When InAs0.9375Sb0.0625/In0.1875Al0.8125As0.6875Sb0.3125 on InAs(001) is calculated with HSE06 + spin-orbit coupling, the conduction band offset ΔE_c (positive if lower in InAs₀.₉₃₇₅Sb₀.₀₆₂₅) is 1.10 eV, the valence band offset ΔE_v (positive if lower in In₀.₁₈₇₅Al₀.₈₁₂₅As₀.₆₈₇₅Sb₀.₃₁₂₅) is 0.0471 eV, the calculated E_g(InAs₀.₉₃₇₅Sb₀.₀₆₂₅) is 0.212 eV and the calculated E_g(In₀.₁₈₇₅Al₀.₈₁₂₅As₀.₆₈₇₅Sb₀.₃₁₂₅) is 1.36 eV.
When the Al₀.₇₅In₀.₂₅As–AlAs heterointerface (substrate: In₀.₇₅Ga₀.₂₅P(110)) is calculated with HSE06 + spin-orbit coupling, the conduction band offset ΔE_c (positive if lower in Al0.75In0.25As) is -0.121 eV, the valence band offset ΔE_v (positive if lower in AlAs) is 0.0918 eV, the calculated E_g(Al0.75In0.25As) is 1.94 eV and the calculated E_g(AlAs) is 1.91 eV.
We ran HSE06 + spin-orbit coupling on the CdTe–Zn₀.₁₈₇₅Mg₀.₈₁₂₅S₀.₀₆₂₅Te₀.₉₃₇₅ heterointerface (substrate: CdTe(001)) and found that its conduction band offset ΔE_c (positive if lower in CdTe) is 0.760 eV, its valence band offset ΔE_v (positive if lower in Zn₀.₁₈₇₅Mg₀.₈₁₂₅S₀.₀₆₂₅Te₀.₉₃₇₅) is 0.455 eV, its calculated E_g(CdTe) is 1.27 eV and its calculated E_g(Zn₀.₁₈₇₅Mg₀.₈₁₂₅S₀.₀₆₂₅Te₀.₉₃₇₅) is 2.48 eV.
When the β-Al₁.₂₅In₀.₂₅Ga₀.₅O₃–β-AlGaO₃ heterointerface (substrate: β-AlGaO₃(−201)) is calculated with a dielectric-dependent hybrid + spin-orbit coupling, the conduction band offset ΔE_c (positive if lower in β-Al₁.₂₅In₀.₂₅Ga₀.₅O₃) is 0.117 eV, the calculated E_g(β-Al₁.₂₅In₀.₂₅Ga₀.₅O₃) is 6.067 eV and the calculated E_g(β-AlGaO₃) is 6.335 eV.
When the Hg₀.₄₃₇₅Cd₀.₅₆₂₅Se₀.₈₁₂₅Te₀.₁₈₇₅–ZnTe heterointerface (substrate: GaSb(001)) is calculated with HSE06 + spin-orbit coupling, the conduction band offset ΔE_c (positive if lower in Hg₀.₄₃₇₅Cd₀.₅₆₂₅Se₀.₈₁₂₅Te₀.₁₈₇₅) is 1.74 eV, the valence band offset ΔE_v (positive if lower in ZnTe) is -0.262 eV, the calculated E_g(Hg₀.₄₃₇₅Cd₀.₅₆₂₅Se₀.₈₁₂₅Te₀.₁₈₇₅) is 0.483 eV and the calculated E_g(ZnTe) is 1.96 eV.
We ran HSE06 + spin-orbit coupling on the GaP₀.₂₅As₀.₇₅–AlP₀.₄₃₇₅As₀.₅₆₂₅ heterointerface (substrate: GaAs(001)) and found that its conduction band offset ΔE_c (positive if lower in GaP0.25As0.75) is -0.248 eV, its valence band offset ΔE_v (positive if lower in AlP0.4375As0.5625) is 0.656 eV, its calculated E_g(GaP0.25As0.75) is 1.506 eV and its calculated E_g(AlP0.4375As0.5625) is 1.914 eV.
When the AlP₀.₁₂₅As₀.₈₇₅–GaSb₀.₁₈₇₅As₀.₈₁₂₅ heterointerface (substrate: GaAs(110)) is calculated with HSE06 + spin-orbit coupling, the conduction band offset ΔE_c (positive if lower in AlP0.125As0.875) is 0.004 eV, the valence band offset ΔE_v (positive if lower in GaSb0.1875As0.8125) is -0.949 eV, the calculated E_g(AlP0.125As0.875) is 1.987 eV and the calculated E_g(GaSb0.1875As0.8125) is 1.042 eV.
We ran HSE06 + spin-orbit coupling on AlAs0.125Sb0.875/Al0.0625Ga0.9375Sb on Al0.125Ga0.875Sb(001) and found that its conduction band offset ΔE_c (positive if lower in AlAs₀.₁₂₅Sb₀.₈₇₅) is -0.393 eV, its valence band offset ΔE_v (positive if lower in Al₀.₀₆₂₅Ga₀.₉₃₇₅Sb) is -0.475 eV, its calculated E_g(AlAs₀.₁₂₅Sb₀.₈₇₅) is 1.499 eV and its calculated E_g(Al₀.₀₆₂₅Ga₀.₉₃₇₅Sb) is 0.631 eV.
When Al0.1875Ga0.8125N/AlN on Al0.3125Ga0.6875N(0001) is calculated with HSE06 + spin-orbit coupling, the conduction band offset ΔE_c (positive if lower in Al₀.₁₈₇₅Ga₀.₈₁₂₅N) is 1.161 eV, the calculated E_g(Al₀.₁₈₇₅Ga₀.₈₁₂₅N) is 3.623 eV and the calculated E_g(AlN) is 5.252 eV.
We ran a dielectric-dependent hybrid + spin-orbit coupling on the LaScO3–BaGe0.75Ti0.25O3 heterointerface (substrate: BaGe0.75Ti0.25O3(001)) (remark: this method failed a lab check: barrier for electrons) and found that its conduction band offset ΔE_c (positive if lower in LaScO₃) is -3.161 eV.
When the Mg₀.₆₂₅Hg₀.₃₇₅S–Cd₀.₄₃₇₅Zn₀.₅₆₂₅S heterointerface (substrate: GaAs(001)) is calculated with HSE06 + spin-orbit coupling, the conduction band offset ΔE_c (positive if lower in Mg0.625Hg0.375S) is 0.347 eV, the valence band offset ΔE_v (positive if lower in Cd0.4375Zn0.5625S) is -0.113 eV, the calculated E_g(Mg0.625Hg0.375S) is 2.363 eV and the calculated E_g(Cd0.4375Zn0.5625S) is 2.596 eV.
We ran HSE06 + spin-orbit coupling on the Zn₀.₇₅Hg₀.₂₅Te–CdSe heterointerface (substrate: GaSb(001)) and found that its conduction band offset ΔE_c (positive if lower in Zn0.75Hg0.25Te) is -0.826 eV, its valence band offset ΔE_v (positive if lower in CdSe) is 0.935 eV, its calculated E_g(Zn0.75Hg0.25Te) is 1.28 eV and its calculated E_g(CdSe) is 1.39 eV.
When the InSb–Al0.25In0.75Sb heterointerface (substrate: Al0.25In0.75Sb(110)) is calculated with HSE06 + spin-orbit coupling, the conduction band offset ΔE_c (positive if lower in InSb) is 0.215 eV and the calculated E_g(Al0.25In0.75Sb) is 0.531 eV.
We ran HSE06 + spin-orbit coupling on the GaP₀.₁₈₇₅As₀.₈₁₂₅–Hg₀.₂₅Zn₀.₁₈₇₅Mg₀.₅₆₂₅S heterointerface (substrate: GaAs(110)) (remark: this method failed a lab check: barrier for electrons) and found that its conduction band offset ΔE_c (positive if lower in GaP0.1875As0.8125) is -0.373 eV.
When the ZnTe₀.₇₅Se₀.₂₅–MgTe₀.₆₂₅S₀.₃₇₅ heterointerface (substrate: GaSb(110)) is calculated with HSE06 + spin-orbit coupling, the conduction band offset ΔE_c (positive if lower in ZnTe0.75Se0.25) is 0.375 eV, the valence band offset ΔE_v (positive if lower in MgTe0.625S0.375) is 0.794 eV, the calculated E_g(ZnTe0.75Se0.25) is 1.607 eV and the calculated E_g(MgTe0.625S0.375) is 2.776 eV.
When Zn0.25Mg0.75S0.625Te0.375/MgSe on MgSe(001) is calculated with HSE06 + spin-orbit coupling, the conduction band offset ΔE_c (positive if lower in Zn₀.₂₅Mg₀.₇₅S₀.₆₂₅Te₀.₃₇₅) is -0.020 eV, the valence band offset ΔE_v (positive if lower in MgSe) is 0.924 eV, the calculated E_g(Zn₀.₂₅Mg₀.₇₅S₀.₆₂₅Te₀.₃₇₅) is 2.620 eV and the calculated E_g(MgSe) is 3.524 eV.